{"compound": "hexagonal HfTa3", "space_group": "P-6m2", "method": "DFT-LDA", "unit cell volume (Z = 1) [Å³]": 72.59}
{"compound": "orthorhombic ZnInSbTe", "space_group": "Pca2_1", "method": "r2SCAN meta-GGA", "unit cell volume [Å³]": 509.6, "number of formula units Z": 4}
{"compound": "tetragonal Fe6InGe", "space_group": "P4/mmm", "method": "r2SCAN meta-GGA", "unit cell volume [Å³]": 104.2, "number of formula units Z": 1}
{"compound": "C19H12ClF3O3", "space_group": "P-1", "method": "r²SCAN+rVV10", "unit cell volume [Å³]": 785.1, "number of formula units Z": 2}
{"compound": "rhombohedral Cu3TeS3Cl", "space_group": "R3m", "method": "r2SCAN meta-GGA", "unit cell volume (hexagonal axes) [Å³]": 479.0, "number of atoms in the cell": 24, "volume per atom [Å³]": 19.96}
{"compound": "tetragonal CrRh4CoAl2", "space_group": "P4/mmm", "method": "DFT-LDA", "unit cell volume (Z = 1) [Å³]": 101.6}
{"compound": "cubic NbRhSb", "space_group": "F-43m", "method": "DFT (PBE)", "unit cell volume [Å³]": 240.5, "number of atoms in the cell": 12}
{"compound": "rhombohedral InMoO3", "space_group": "R3c", "method": "r²SCAN+U", "unit cell volume (hexagonal axes) [Å³]": 374.1, "number of atoms in the cell": 30}
{"compound": "In4Al2Sb2PN3", "space_group": "Pm", "method": "MACE-MPA-0 (machine-learned potential)", "unit cell volume [Å³]": 257.5, "number of formula units Z": 1, "volume per atom [Å³]": 21.46}
{"compound": "LiPdSn2", "space_group": "R3m", "method": "r2SCAN meta-GGA", "unit cell volume (hexagonal axes) [Å³]": 255.5, "number of atoms in the cell": 12, "volume per atom [Å³]": 21.29}
{"compound": "trigonal YPt2Sn2", "space_group": "P-3m1", "method": "r2SCAN meta-GGA", "unit cell volume (5 atoms) [Å³]": 113.4}
{"compound": "trigonal In2CO", "space_group": "P3m1", "method": "DFT (PBE)", "unit cell volume (4 atoms) [Å³]": 68.23}
{"compound": "triclinic Cu2InAlS2Se2", "space_group": "P1", "method": "r2SCAN meta-GGA", "unit cell volume [Å³]": 170.5, "number of formula units Z": 1, "volume per atom [Å³]": 21.31}
{"compound": "orthorhombic La2PdCuAl4", "space_group": "Amm2", "method": "r²SCAN+SOC", "unit cell volume (Z = 2) [Å³]": 336.5}
{"compound": "HfTiZn2", "space_group": "P4mm", "method": "r2SCAN meta-GGA", "unit cell volume (4 atoms) [Å³]": 66.96}
{"compound": "orthorhombic MgHgTe2", "space_group": "Pmn2_1", "method": "HSE06 hybrid DFT", "unit cell volume [Å³]": 255.2, "number of formula units Z": 2}
{"compound": "ZnCdGe2P4", "space_group": "I-4", "method": "r2SCAN meta-GGA", "unit cell volume [Å³]": 338.6, "number of atoms in the cell": 16}
{"compound": "Cd2SSe", "space_group": "R-3m", "method": "DFT (PBEsol)", "unit cell volume (hexagonal axes, 12 atoms) [Å³]": 253.0}
{"compound": "tetragonal LaIrAl2Si", "space_group": "I4mm", "method": "DFT (PBE)", "unit cell volume (Z = 2) [Å³]": 195.3}
{"compound": "orthorhombic CsRb2NaGe2Si2", "space_group": "Pnma", "method": "r2SCAN meta-GGA", "unit cell volume [Å³]": 1126, "number of atoms in the cell": 32}
{"compound": "monoclinic SbNTe", "space_group": "P2_1/c", "method": "rVV10", "unit cell volume (Z = 4) [Å³]": 413.5}
{"compound": "orthorhombic MgNbO3", "space_group": "Cmcm", "method": "SevenNet-0 (machine-learned potential)", "unit cell volume [Å³]": 317.8, "number of atoms in the cell": 20, "volume per atom [Å³]": 15.89}
{"compound": "orthorhombic PtBr2F", "space_group": "Immm", "method": "optB86b-vdW", "unit cell volume [Å³]": 178.2, "number of atoms in the cell": 8}
{"compound": "orthorhombic Zr4HfO10", "space_group": "Immm", "method": "DFT (PBEsol)", "unit cell volume [Å³]": 323.9, "number of formula units Z": 2}